| Compound | Space group | Functional | Small-sphere absorption in water over the 400–700 nm range [μm²/μm³] | Small-sphere absorption in water over the 700–1350 nm range [μm²/μm³] |
|---|---|---|---|---|
| intermetallic Y₂RhZn₁₆ | R3m | DFT (r2SCAN) | 14 | 4.3 |
| intermetallic Nb₂MoSn | P4₂/mmc | DFT (r2SCAN) | 9.5 | 3.6 |
| intermetallic TiCoNiSn | F4̄3m | DFT (r2SCAN) | 9.9 | 5.9 |
| Ta₂Cr₃Si (tantalum chromium silicide) | P6₃/mmc | DFT (r2SCAN) | 10 | 2.9 |
| LaMgB₁₂ (lanthanum magnesium boride) | P4/mmm | DFT (r2SCAN) | 6.7 | 15 |
| BaPt2SnSb | P21/m | DFT (r2SCAN) | 24 | 5.2 |
| intermetallic La₅Rh₂Au₅ | C2/m | DFT (r2SCAN) | 20 | 6.7 |
| intermetallic YAg₂Al | Fm3̄m | DFT (r2SCAN) | 19 | 6.7 |
| intermetallic Sr₂RhGa₃ | P6₃/mmc | DFT (r2SCAN) | 18 | 6.6 |
| intermetallic MoMnRuAl | F4̄3m | DFT (r2SCAN) | 11 | 4.8 |
| intermetallic Hf₃Pd₄ | R3̄ | DFT (r2SCAN) | 18 | 6.1 |
| intermetallic Mg₄Al₃ | P6₃/m | DFT (r2SCAN) | 4.4 | 1.1 |